rhombohedral graphite (carbon) in R-3m, Va_C⁰, μ_C at the C-rich limit
functional: r²SCAN+rVV10
formation energy: 8.35 eV
measured: C (graphite, P63/mmc): vacancy formation energy 7 eV (experimental estimate)

C3La2Ni5 in P4/mbm
functional: r2SCAN
lanthanum 5d occupation number per atom: 2.1
centroid of the occupied La 5d PDOS (EF = 0): -2.84 eV
lanthanum 4f occupation number per atom: 0.2
centroid of the occupied La 4f PDOS (EF = 0): -2.08 eV
nickel 3d occupation number per atom: 8.7
centroid of the occupied Ni 3d PDOS (EF = 0): -2.14 eV